Simulation summary

PET-MAD-S 1.6 (machine-learned potential) run on CaPtN (P4/mmm) finished: conventional cell volume = 50.00 Å³, number of formula units Z = 1
BEEF-vdW run on IrPd2Zn3 (Cmmm, No. 65) finished: unit cell volume (12 atoms) = 174.0 Å³, volume per atom = 14.50 Å³
r²SCAN run on P2ScTb (R-3m, No. 166) finished: conventional cell volume (hexagonal axes, Z = 3) = 250.9 Å³
r²SCAN run on C2HfNb2 (C2/c, No. 15) finished: cell volume V (Z = 4) = 273.2 Å³
PW91 run on simple cubic Ge finished: cell volume V (1 atom) = 19.96 Å³
revPBE0 run on F6GaY (Fm-3m, No. 225) finished: volume of the unit cell = 545.6 Å³, number of atoms in the cell = 32, volume per atom = 17.05 Å³
PBE run on Hg3Mg3SSe5 (Cm, No. 8) finished: unit-cell volume = 674.7 Å³, number of formula units Z = 2
PBEsol run on Br6NaV (F-43m, No. 216) finished: volume of the unit cell (32 atoms) = 984.3 Å³
r2SCAN+rVV10 run on C15 Ni2Sc finished: unit cell volume = 318.0 Å³, number of atoms in the cell = 24, volume per atom = 13.25 Å³
PET-OMAD-S (machine-learned potential) run on NaGaSiO4 (I-4) finished: volume of the conventional unit cell = 190.5 Å³, number of formula units Z = 2
r²SCAN run on Ca4AuSi3 (Amm2) finished: volume of the conventional unit cell (16 atoms) = 391.7 Å³
PBE run on L11 CuNi finished: unit cell volume (hexagonal axes) = 67.67 Å³, number of formula units Z = 3, volume per atom = 11.28 Å³
PBEsol run on Co7Rh (C2/m, No. 12) finished: unit cell volume (Z = 2) = 174.4 Å³
rev-vdW-DF2 run on Ti5SSe5Te4 (P3m1) finished: volume of the conventional unit cell = 348.0 Å³, number of formula units Z = 1
r²SCAN run on La3ZnCd2Ga9 (F222) finished: cell volume = 1251 Å³, number of atoms in the cell = 60, volume per atom = 20.85 Å³
LDA run on Br3K (R-3m, No. 166) finished: cell volume V (hexagonal axes) = 509.0 Å³, number of formula units Z = 3
r²SCAN run on CdLi2O4Si (Pmn21, No. 31) finished: cell volume V = 174.7 Å³, number of formula units Z = 2, volume per atom = 10.92 Å³
PBEsol run on Ti4CuInC2 (P-6m2) finished: unit cell volume = 109.2 Å³, number of formula units Z = 1
optB86b-vdW run on AgAlSe4Zn2 (I-42m, No. 121) finished: unit-cell volume = 382.1 Å³, number of atoms in the cell = 16
HSE06 run on GaNO2Zn2 (Cmc21, No. 36) finished: conventional cell volume = 283.0 Å³, number of formula units Z = 4
r²SCAN run on MnB (Cmcm) (remark: doubtful) finished: volume of the unit cell = 66.82 Å³, number of atoms in the cell = 8, volume per atom = 8.353 Å³
PBEsol run on Ag2Rh (I4/mmm, No. 139) finished: volume of the unit cell = 93.07 Å³, number of atoms in the cell = 6
PBE run on BeF3H (I212121, No. 24) finished: cell volume (20 atoms) = 293.2 Å³
r²SCAN run on MgO4S (I41/amd, No. 141) finished: unit cell volume = 241.2 Å³, number of atoms in the cell = 24